DFT results

Within r2SCAN, the 193Ir Mössbauer spectrum of IrRu$_5$W$_2$ [I4/mmm] is found to have an Ir Mössbauer isomer shift with respect to iridium metal of 1.18 mm/s.
Within r2SCAN+rVV10, the 193Ir Mössbauer spectrum of IrSr$_2$P [P2$_1$/m] is found to have an Ir Mössbauer isomer shift with respect to iridium metal of 1.03 mm/s.
Within r2SCAN, the 193Ir Mössbauer spectrum of IrZnIn4 [I4/mcm] is found to have an Ir Mössbauer isomer shift with respect to iridium metal of -0.91 mm/s.
Within r2SCAN, the 193Ir Mössbauer spectrum of IrSc$_3$O [R-3c] is found to have an Ir Mössbauer isomer shift with respect to iridium metal of 1.86 mm/s.
The 193Ir Mössbauer spectrum of Ir$_2$Rh$_3$Ca$_2$B$_4$ [Fmmm] was studied in r2SCAN, where its Ir Mössbauer isomer shift with respect to iridium metal equals 1.01 mm/s.
Within r2SCAN, the 193Ir Mössbauer spectrum of Ir$_3$VHf$_2$ [R-3m] is found to have an Ir Mössbauer isomer shift with respect to iridium metal of 1.24 mm/s.
Within r2SCAN, the 193Ir Mössbauer spectrum of TcIr [P-6m2] is found to have an Ir Mössbauer isomer shift with respect to iridium metal of 0.67 mm/s.
Within r2SCAN, the 193Ir Mössbauer spectrum of VIr$_2$Si [P4/mmm] is found to have an Ir Mössbauer isomer shift with respect to iridium metal of 0.28 mm/s.
The 193Ir Mössbauer spectrum of Ca2IrPd3Sn4 [P-4m2] was studied in r2SCAN, where its Ir Mössbauer isomer shift with respect to iridium metal equals -0.48 mm/s.
The 193Ir Mössbauer spectrum of PbIrF7 [P-1] was studied in r2SCAN+rVV10, where its Ir Mössbauer isomer shift with respect to iridium metal equals -0.42 mm/s.
Within r2SCAN, the 193Ir Mössbauer spectrum of Ir$_2$Ru [I4/mmm] is found to have an Ir Mössbauer isomer shift with respect to iridium metal of 0.43 mm/s.
Within r2SCAN, the 193Ir Mössbauer spectrum of ZnIrTi$_2$ [P4/mmm] is found to have an Ir Mössbauer isomer shift with respect to iridium metal of 1.90 mm/s.
Within r2SCAN, the 193Ir Mössbauer spectrum of Y3Mg3IrCuGa [P-6] is found to have an Ir Mössbauer isomer shift with respect to iridium metal of 2.19 mm/s.
Within r2SCAN, the 193Ir Mössbauer spectrum of Ir$_2$Mg$_3$Sr [P6/mmm] is found to have an Ir Mössbauer isomer shift with respect to iridium metal of 0.52 mm/s.
Within r2SCAN+rVV10, the 193Ir Mössbauer spectrum of CuIrSr$_6$ [C2/m] is found to have an Ir Mössbauer isomer shift with respect to iridium metal of 2.89 mm/s.
Within r2SCAN, the 193Ir Mössbauer spectrum of Ni2Rh4IrPt2 [C2/m] is found to have an Ir Mössbauer isomer shift with respect to iridium metal of 0.24 mm/s.